Calculated properties

Q: What does r²SCAN give for interstitial C in Re2RhPt8 [C2/m]?
A: The interstitial carbon binding energy is -1.72 eV, the change in cell volume induced by one extra carbon atom is 8.7 Å3 and the M_tot(host cell + one C atom) − M_tot(host cell) is 0.00 μB.